{"compound": "Ga4InAgTe8", "space_group": "C2", "method": "r2SCAN+rVV10 and r2SCAN", "orientationally averaged clamped-ion permittivity": 9.65}
{"compound": "ordered BaSr1.5Ca0.5MgSi2O8", "space_group": "P3m1", "method": "r²SCAN", "orientationally averaged clamped-ion permittivity": 3.15}